- Zn2SnSiP4 in I-4, tin vacancy: r2SCAN with HSE06 band edges (remark: further charges may be stable) zero phonon line (electron capture at charge +1) 1.09 eV, relaxation energy (electron capture at charge +1) 0.48 eV, mean phonon energy (electron capture at charge +1) 26 meV, lower bound on the Huang Rhys factor (electron capture at charge +1) 18.1, classical barrier to nonradiative capture (electron capture at charge +1) 0.20 eV, emission peak if radiative (electron capture at charge +1) 0.62 eV
- La2Pd4AuAl3 in P-4m2: r²SCAN interband ε2 (3 eV) 7.8, interband ε2 (5 eV) 6.2
- Nb5MnRu6 in Immm: r²SCAN field gradient Vzz (Mn) 0.46 ×10²¹ V/m², field gradient's asymmetry (Mn) 0.09, quadrupole coupling size (Mn) 3.65 MHz, highest NQR line (Mn) 1.09 MHz
- strontium vanadium oxide Sr5V3O13 in P63/m: r²SCAN net magnetic moment 0.00 μB/atom